First-principles data

Within hybrid DFT (HSE06), Si on Ga's site next to Zn on Ga's site in zinc-blende GaAs (F-43m) is found to have a pair binding energy (Si_Ga^• + Zn_Ga′ → (Si_Ga–Zn_Ga)^×, > 0 is attractive) of 0.31 eV.

Hf on Si's site next to interstitial O in α-quartz SiO2 (P3221) was studied in DFT (r2SCAN), where its pair binding energy (Hf_Si^× + O_i^× → (Hf_Si–O_i)^×, > 0 is attractive) equals 0.38 eV, its pair binding energy (Hf_Si^× + O_i′ → (Hf_Si–O_i)′, > 0 is attractive) equals 0.94 eV and its pair binding energy (Hf_Si^× + O_i′′ → (Hf_Si–O_i)′′, > 0 is attractive) equals 1.15 eV.